Calculated properties

In2WO4 (indium tungsten oxide) (space group P-3m1)
functional: r2SCAN+U shifted to the HSE06 gap
zero-frequency electronic refractive index: 2.25
electronic dielectric constant: 5.06
n at 589 nm: 2.41
long-wavelength refractive-index anisotropy: 0.131
double refraction for 589 nm light: 0.216
V-number: 9.2

RbInBr2 (rubidium indium bromide) (space group P4/mmm)
functional: r2SCAN+rVV10 shifted to the HSE06 gap
zero-frequency electronic refractive index: 2.04
electronic dielectric constant: 4.16
n at 589 nm: 2.22
long-wavelength refractive-index anisotropy: 0.012
double refraction for 589 nm light: 0.015
direct absorption edge (α = 1 μm⁻¹): 2.34 eV

LiAgInF6 (space group P42nm)
functional: r2SCAN shifted to the HSE06 gap
zero-frequency electronic refractive index: 1.61
electronic dielectric constant: 2.60
n at 589 nm: 1.67
long-wavelength refractive-index anisotropy: 0.066
double refraction for 589 nm light: 0.113
direct absorption edge (α = 1 μm⁻¹): 2.67 eV

C40H24F4N2O8Rh2 (space group P-1)
functional: r2SCAN+rVV10 shifted to the HSE06 gap
zero-frequency electronic refractive index: 1.83
electronic dielectric constant: 3.36
n at 589 nm: 2.34
long-wavelength refractive-index anisotropy: 0.333
double refraction for 589 nm light: 1.693
direct absorption edge (α = 1 μm⁻¹): 2.08 eV

Co4SnS8 (cobalt tin sulfide) (space group F-43m)
functional: r2SCAN shifted to the HSE06 gap
zero-frequency electronic refractive index: 3.52
electronic dielectric constant: 12.4
n at 589 nm: 4.03
direct absorption edge (α = 1 μm⁻¹): 1.45 eV
calculated absorption onset relative to the band gap: 0.02 eV
direct absorption edge (α = 10 μm⁻¹): 1.66 eV

KCuMoCl6 (potassium copper molybdenum chloride) (space group C2/c)
functional: r2SCAN+U+rVV10 shifted to the HSE06 gap
zero-frequency electronic refractive index: 1.86
electronic dielectric constant: 3.48
n at 589 nm: 1.96
long-wavelength refractive-index anisotropy: 0.135
double refraction for 589 nm light: 0.567
direct absorption edge (α = 1 μm⁻¹): 1.70 eV

K2Zn2Si8O19 (space group C2)
functional: r2SCAN shifted to the HSE06 gap
zero-frequency electronic refractive index: 1.55
electronic dielectric constant: 2.40
n at 589 nm: 1.56
long-wavelength refractive-index anisotropy: 0.008
double refraction for 589 nm light: 0.008
V-number: 77

C16H17NO5 (space group P-1)
functional: r2SCAN+rVV10 shifted to the HSE06 gap
zero-frequency electronic refractive index: 1.76
electronic dielectric constant: 3.08
n at 589 nm: 1.80
long-wavelength refractive-index anisotropy: 0.367
double refraction for 589 nm light: 0.412
V-number: 23

K2GaAs2 (potassium gallium arsenide) (space group P2_1/c)
functional: r2SCAN+rVV10 shifted to the HSE06 gap
zero-frequency electronic refractive index: 2.52
electronic dielectric constant: 6.35
n at 589 nm: 3.01
long-wavelength refractive-index anisotropy: 0.691
double refraction for 589 nm light: 1.239
direct absorption edge (α = 1 μm⁻¹): 1.91 eV

Fe2Cr3O12 (iron chromium oxide) (space group P2_1/c)
functional: r2SCAN+U shifted to the HSE06 gap
zero-frequency electronic refractive index: 2.23
electronic dielectric constant: 4.97
n at 589 nm: 2.39
long-wavelength refractive-index anisotropy: 0.027
double refraction for 589 nm light: 0.037
V-number: 9.3

Fr2NpS3 (francium neptunium sulfide) (space group C2/c)
functional: r2SCAN+rVV10 shifted to the HSE06 gap
zero-frequency electronic refractive index: 2.09
electronic dielectric constant: 4.39
n at 589 nm: 2.37
long-wavelength refractive-index anisotropy: 0.262
double refraction for 589 nm light: 0.757
direct absorption edge (α = 1 μm⁻¹): 2.33 eV

RbSnIO6 (space group P6322)
functional: r2SCAN shifted to the HSE06 gap
zero-frequency electronic refractive index: 1.71
electronic dielectric constant: 2.92
n at 589 nm: 1.73
long-wavelength refractive-index anisotropy: 0.051
double refraction for 589 nm light: 0.055
V-number: 41

GdVF6 (gadolinium vanadium fluoride) (space group Fm-3m)
functional: r2SCAN+U shifted to the HSE06 gap
zero-frequency electronic refractive index: 1.43
electronic dielectric constant: 2.05
n at 589 nm: 1.44
V-number: 61
direct absorption edge (α = 1 μm⁻¹): 3.77 eV
calculated absorption onset relative to the band gap: 0.20 eV

FrYS2 (francium yttrium sulfide) (space group P6_3/mmc)
functional: r2SCAN+rVV10 shifted to the HSE06 gap
zero-frequency electronic refractive index: 2.21
electronic dielectric constant: 4.90
n at 589 nm: 2.32
long-wavelength refractive-index anisotropy: 0.035
double refraction for 589 nm light: 0.037
V-number: 15

Zn(NO3)2 (zinc nitrate) (space group Pa-3)
functional: r2SCAN shifted to the HSE06 gap
zero-frequency electronic refractive index: 1.68
electronic dielectric constant: 2.81
n at 589 nm: 1.70
V-number: 40
direct absorption edge (α = 1 μm⁻¹): 5.62 eV
calculated absorption onset relative to the band gap: 0.10 eV

Rb2KAs2Cl9 (space group P321)
functional: r2SCAN+rVV10 shifted to the HSE06 gap
zero-frequency electronic refractive index: 2.03
electronic dielectric constant: 4.14
n at 589 nm: 2.16
long-wavelength refractive-index anisotropy: 0.005
double refraction for 589 nm light: 0.007
V-number: 10

C22H22CoN4O6 (space group P-1)
functional: r2SCAN+rVV10 shifted to the HSE06 gap
zero-frequency electronic refractive index: 1.74
electronic dielectric constant: 3.02
n at 589 nm: 1.79
long-wavelength refractive-index anisotropy: 0.372
double refraction for 589 nm light: 0.443
V-number: 18

Cu6OF11 (space group P1)
functional: r2SCAN shifted to the HSE06 gap
zero-frequency electronic refractive index: 2.01
electronic dielectric constant: 4.04
n at 589 nm: 2.59
long-wavelength refractive-index anisotropy: 0.308
double refraction for 589 nm light: 0.658
direct absorption edge (α = 1 μm⁻¹): 2.10 eV

Li2CaSiS4 (space group I-42m)
functional: r2SCAN shifted to the HSE06 gap
zero-frequency electronic refractive index: 2.14
electronic dielectric constant: 4.59
n at 589 nm: 2.21
long-wavelength refractive-index anisotropy: 0.011
double refraction for 589 nm light: 0.013
V-number: 23

Mn3NpO6F2 (space group C2/m)
functional: r2SCAN+U shifted to the HSE06 gap
zero-frequency electronic refractive index: 2.27
electronic dielectric constant: 5.14
n at 589 nm: 2.53
long-wavelength refractive-index anisotropy: 0.355
double refraction for 589 nm light: 0.532
direct absorption edge (α = 1 μm⁻¹): 1.96 eV

Sr2MnS2F2 (space group P-4m2)
functional: r2SCAN shifted to the HSE06 gap
zero-frequency electronic refractive index: 2.00
electronic dielectric constant: 4.00
n at 589 nm: 2.07
long-wavelength refractive-index anisotropy: 0.078
double refraction for 589 nm light: 0.104
V-number: 19

CsRbH2Cl4 (space group I422)
functional: r2SCAN+rVV10 shifted to the HSE06 gap
zero-frequency electronic refractive index: 1.61
electronic dielectric constant: 2.60
n at 589 nm: 1.63
long-wavelength refractive-index anisotropy: 0.091
double refraction for 589 nm light: 0.097
V-number: 49

Al3Pu(BO3)4 (space group C2)
functional: r2SCAN shifted to the HSE06 gap
zero-frequency electronic refractive index: 1.72
electronic dielectric constant: 2.94
n at 589 nm: 1.73
long-wavelength refractive-index anisotropy: 0.058
double refraction for 589 nm light: 0.060
V-number: 74

TiBr3 (titanium tribromide) (space group P-1)
functional: r2SCAN+U+rVV10 shifted to the HSE06 gap
zero-frequency electronic refractive index: 2.08
electronic dielectric constant: 4.34
n at 589 nm: 2.21
long-wavelength refractive-index anisotropy: 0.170
double refraction for 589 nm light: 0.262
direct absorption edge (α = 1 μm⁻¹): 2.41 eV

SrYb(OH)2Br2 (space group P3m1)
functional: r2SCAN shifted to the HSE06 gap
zero-frequency electronic refractive index: 1.79
electronic dielectric constant: 3.20
n at 589 nm: 1.86
long-wavelength refractive-index anisotropy: 0.015
double refraction for 589 nm light: 0.016
direct absorption edge (α = 1 μm⁻¹): 2.45 eV

K4PbF6 (potassium lead fluoride) (space group R-3c)
functional: r2SCAN shifted to the HSE06 gap+SOC
zero-frequency electronic refractive index: 1.53
electronic dielectric constant: 2.33
n at 589 nm: 1.54
long-wavelength refractive-index anisotropy: 0.011
double refraction for 589 nm light: 0.011
V-number: 38

HgHfF6 (mercury hafnium fluoride) (space group R-3)
functional: r2SCAN shifted to the HSE06 gap
zero-frequency electronic refractive index: 1.53
electronic dielectric constant: 2.34
n at 589 nm: 1.54
long-wavelength refractive-index anisotropy: 0.017
double refraction for 589 nm light: 0.019
V-number: 62

C30H18N6O4S12 (space group P-1)
functional: r2SCAN+rVV10 shifted to the HSE06 gap
zero-frequency electronic refractive index: 2.05
electronic dielectric constant: 4.22
n at 589 nm: 2.51
long-wavelength refractive-index anisotropy: 0.582
double refraction for 589 nm light: 1.326
direct absorption edge (α = 1 μm⁻¹): 2.10 eV

MgTi4(PO4)6 (magnesium titanium phosphate) (space group R-3)
functional: r2SCAN shifted to the HSE06 gap
zero-frequency electronic refractive index: 1.82
electronic dielectric constant: 3.31
n at 589 nm: 1.87
long-wavelength refractive-index anisotropy: 0.020
double refraction for 589 nm light: 0.025
V-number: 25

RbTlCl2 (rubidium thallium chloride) (space group P4/mmm)
functional: r2SCAN+rVV10 shifted to the HSE06 gap
zero-frequency electronic refractive index: 1.98
electronic dielectric constant: 3.91
n at 589 nm: 2.05
long-wavelength refractive-index anisotropy: 0.004
double refraction for 589 nm light: 0.005
V-number: 19

Cs2PuCl4F2 (space group C2/m)
functional: r2SCAN+rVV10 shifted to the HSE06 gap
zero-frequency electronic refractive index: 1.68
electronic dielectric constant: 2.81
n at 589 nm: 1.70
long-wavelength refractive-index anisotropy: 0.083
double refraction for 589 nm light: 0.097
V-number: 38

devitrite (Na2Ca3Si6O16)
functional: r2SCAN shifted to the HSE06 gap
zero-frequency electronic refractive index: 1.57
electronic dielectric constant: 2.46
n at 589 nm: 1.58
long-wavelength refractive-index anisotropy: 0.009
double refraction for 589 nm light: 0.009
V-number: 70
observed: refractive index 1.579 (devitrite, at 589 nm, greatest principal value)